Simulation summary

| formula | space group | method | remark | result |
|---|---|---|---|---|
| Zr3Pt3Zn2Ga | Amm2 | PBEsol | - | unit-cell volume 307.9 Å³; number of formula units Z 2 |
| AgPd3 | Pm-3m | PET-OMAD-S (machine-learned potential) | - | unit-cell volume 60.00 Å³; number of atoms in the cell 4; volume per atom 15.00 Å³ |
| Ba2BiPbO6 | C2/m | PBE | - | unit-cell volume 334.5 Å³; number of formula units Z 2 |
| Ca1 Cu2 O3 | Pmmn | HISS | - | unit-cell volume 145.9 Å³; number of formula units Z 2 |
| P3 Pt4 Y2 | I-4m2 | r2SCAN | - | unit-cell volume 318.4 Å³; number of atoms in the cell 18; volume per atom 17.69 Å³ |
| stannite copper zinc germanium sulfide | - | PBEsol | - | unit-cell volume (Z = 2) 290.8 Å³ |
| Pd1 Se4 V1 | P-3m1 | PBEsol | - | unit-cell volume 118.6 Å³; number of atoms in the cell 6 |
| Cl3 F3 Si1 Sn1 | C2/m | rVV10 | - | unit-cell volume 742.4 Å³; number of atoms in the cell 32; volume per atom 23.20 Å³ |
| Ge2 N4 Si1 | R3m | PBE | - | unit-cell volume (hexagonal axes) 409.0 Å³; number of atoms in the cell 42 |
| Bi1 Li1 O2 | P21/m | r²SCAN+D4 | - | unit-cell volume (8 atoms) 112.2 Å³ |
| Ca4 Ge1 Se4 Te1 | I4/m | PET-OMat-S (machine-learned potential) | - | unit-cell volume (Z = 2) 542.0 Å³; volume per atom 27.10 Å³ |
| CdMg4S4Se | I-4m2 | PBEsol | - | unit-cell volume 473.1 Å³; number of formula units Z 2 |
| Cd1 F4 In2 | I4/mmm | LDA | - | unit-cell volume (Z = 2) 219.6 Å³ |
| Bi1 Cs1 F6 K1 | P3m1 | mBEEF | - | unit-cell volume 172.1 Å³; number of formula units Z 1 |
| AuSc3O6 | P-1 | r²SCAN+rVV10 | - | unit-cell volume (Z = 1) 113.6 Å³ |
| B2 RhAl | Pm-3m | r²SCAN+rVV10 | - | unit-cell volume (Z = 1) 26.33 Å³ |
| SrCaZnSbP | Cmc21 | r²SCAN+rVV10 | - | unit-cell volume 542.0 Å³; number of atoms in the cell 20 |
| Mo2 Rh1 Ti3 | P4/mmm | r2SCAN | - | unit-cell volume 92.31 Å³; number of formula units Z 1; volume per atom 15.38 Å³ |
| ZrAl2Si | I4/mmm | HSE06 | - | unit-cell volume 132.8 Å³; number of formula units Z 2; volume per atom 16.60 Å³ |
| B1 Fe1 Nd1 Ni3 | P6/mmm | r2SCAN | - | unit-cell volume (Z = 4) 312.0 Å³; volume per atom 13.00 Å³ |
| bcc gold | - | EAM (force field) | - | unit-cell volume (2 atoms) 34.51 Å³ |
| Al1 Cu1 Nb2 | Pmmm | PBEsol | - | unit-cell volume (4 atoms) 61.78 Å³; volume per atom 15.44 Å³ |
| Co6 Ni1 Ti1 | Fm-3m | r2SCAN | doubtful | unit-cell volume 359.7 Å³; number of atoms in the cell 32 |
| As1 Ge1 La2 Ni2 | Amm2 | r2SCAN | - | unit-cell volume 250.6 Å³; number of formula units Z 2 |